At the DFT (r2SCAN) level, CuMnO2 in C2/m (start: r²SCAN) shows a r²SCAN bandgap before the G₀W₀ correction of 0.87 eV.